Simulation summary

crystal & space group & theory & result \\
\hline
modified-fluorite RuO2 & - & r2SCAN & shear modulus 159 GPa; E 399 GPa \\
V5Mo4Pd & P4/mmm & r2SCAN & shear modulus 67.4 GPa; E 183 GPa; Poisson's ratio 0.36; crystallographic density D_x 8.61 g/cc; K 219 GPa; universal anisotropy 0.72 \\
Sr2Bi2Ti2OF2 & I4/mmm & r2SCAN & shear modulus 39.7 GPa; E 99.7 GPa; Poisson's ratio 0.25; crystallographic density D_x 6.72 g/cc; K 64.6 GPa; universal anisotropy 0.43 \\
La3Rh2Zn2Si4 & Immm & r2SCAN & shear modulus 68.5 GPa; E 169 GPa; Poisson's ratio 0.23; crystallographic density D_x 6.55 g/cc; K 104 GPa; universal anisotropy 0.33 \\